{"compound": "BaPt3", "space_group": "R-3m", "method": "PET-OMat-S (machine-learned potential)", "unit cell volume (hexagonal axes) [Å³]": 303.9, "number of formula units Z": 3}
{"compound": "Mo2Ru5Cu", "space_group": "Amm2", "method": "r2SCAN", "unit cell volume [Å³]": 220.0, "number of formula units Z": 2}
{"compound": "orthorhombic NiTa2Si2", "space_group": "#71", "method": "HSE06", "unit cell volume [Å³]": 139.1, "number of formula units Z": 2, "volume per atom [Å³]": 13.91}
{"compound": "RbMg4Bi3", "space_group": "P4/mmm", "method": "HSE06", "unit cell volume (Z = 1) [Å³]": 263.5}
{"compound": "K3Ba6SbP2O3", "space_group": "C2/m", "method": "HSE06", "unit cell volume (Z = 2) [Å³]": 869.9}
{"compound": "orthorhombic Zn2AuNb", "space_group": "#65", "method": "PBEsol", "unit cell volume (Z = 2) [Å³]": 123.5}
{"compound": "tetragonal Al2BaGe2", "space_group": "#139", "method": "r2SCAN", "remark": "doubtful: it relaxed to a cell whose proportions differ from the given one's by over 8%", "unit cell volume (Z = 2) [Å³]": 239.7}
{"compound": "BiCrO3", "space_group": "R3c", "method": "MACE-MPA-0 (machine-learned potential)", "unit cell volume (hexagonal axes, Z = 6) [Å³]": 378.3}
{"compound": "tetragonal SnZn2Cd3", "space_group": "#123", "method": "HISS", "unit cell volume (6 atoms) [Å³]": 123.9}
{"compound": "orthorhombic Cu5Au3", "space_group": "#65", "method": "HISS+SOC", "unit cell volume [Å³]": 224.4, "number of atoms in the cell": 16, "volume per atom [Å³]": 14.02}
{"compound": "tetragonal AlGaPd2Ta2", "space_group": "#115", "method": "HSE06", "unit cell volume [Å³]": 107.3, "number of formula units Z": 1, "volume per atom [Å³]": 17.88}
{"compound": "CsCl-type IrZr", "method": "r2SCAN", "unit cell volume [Å³]": 35.72, "number of atoms in the cell": 2}